Calculations on Sc2CH2 (space group No. 119) with DFT (PBEsol) yield a volume of the conventional unit cell (10 atoms) of 167.3 Å³. With r2SCAN+rVV10, we obtain for TeS4O14 (space group P21/c) a volume of the conventional unit cell (Z = 4) of 997.1 Å³. Calculations on cubic lead zirconate (space group No. 221) with r2SCAN meta-GGA yield a volume of the conventional unit cell of 71.97 Å³ and a number of atoms in the cell of 5. With r2SCAN meta-GGA, we obtain for Sn2GeSi (space group No. 25) a volume of the conventional unit cell (4 atoms) of 111.5 Å³. Calculations on SnTeO4F2 (space group No. 113) with r2SCAN+rVV10 yield a volume of the conventional unit cell (16 atoms) of 197.0 Å³. With HSE06+D3, we obtain for InSb3SeSTe4 (space group No. 6) a volume of the conventional unit cell of 301.6 Å³ and a number of formula units Z of 1. Calculations on Y4CBi2 (space group No. 69) with HSE06 hybrid DFT yield a volume of the conventional unit cell of 743.0 Å³ and a number of formula units Z of 4. With DFT (PBEsol), we obtain for the Sr-Pt-Ga-Al compound SrPt2GaAl (space group No. 119) a volume of the conventional unit cell of 195.7 Å³ and a number of atoms in the cell of 10.